[HSE06+SOC] AsTeSe3 (space group P2_1/m, No. 11), valence-band holes: (S²σ/τ)_max at T = 300 K = 0.043 ×10¹⁰ W/(m K² s), (S²σ/τ)_max at T = 600 K = 0.15 ×10¹⁰ W/(m K² s), (S²σ/τ)_max at T = 900 K = 0.24 ×10¹⁰ W/(m K² s)
[r²SCAN] EuMgNiH4 (space group P213): total magnetic moment per atom = 1.0 μB per atom
[r2SCAN with HSE06 band edges] crystalline Ir3Al on top of a-HfSiO4, with 4.5 interfacial O atoms per nm² (remark: a learned potential made the glass; doubtful): Schottky barrier Φp = 3.576 eV
[r²SCAN] Pb (space group Fm-3m, No. 225): density of electronic states at εF = 0.49 per eV per atom
[r2SCAN+U] InCr(BO3)2 (space group R-3): total magnetic moment per atom = 0.3 μB per atom
[r²SCAN] Ta2WRh (space group P4/mmm, No. 123): ρλ figure of merit along the worst transport axis = 11.1 ×10⁻¹⁶ Ω m²
[r²SCAN] Mg4B6O12Se (space group I-43m, No. 217): hull distance = 0.0 meV atom⁻¹, cohesion energy = 6.16 eV atom⁻¹, mass density = 3.12 g/cm³
[r²SCAN] Na on ZnO(10-10): interface energy per unit area = -0.76 J/m^2
[r2SCAN+rVV10 shifted to the HSE06 gap] Rb2CeAcS4 (space group P2/m, No. 10): RI (λ = 589 nm, ⊥ ab plane) = 1.94, RI at 589 nm (along b) = 2.03, RI at 589 nm (along a) = 2.03
[r²SCAN] AgSn(SO4)2 (space group R-3, No. 148): Neel temperature = 5.7 K, mean-field ordering temperature = 7.7 K, Curie–Weiss temperature = -7.4 K, magnon bandwidth = 4.0 meV, max. magnon speed = 4.3 km s⁻¹, magnon velocity (minimum) = 1.3 km s⁻¹
[HSE06+SOC] CuAuAl2Te4 (space group I-4): intrinsic σ/τ at 900 K = 0.00017 ×10¹⁸ per Ω m s
[WC] BaMgAg2Nb2O8 (space group P-3, No. 147) (remark: doubtful: it includes the strain energy of another functional's geometry): ΔHf = -2.2 eV atom⁻¹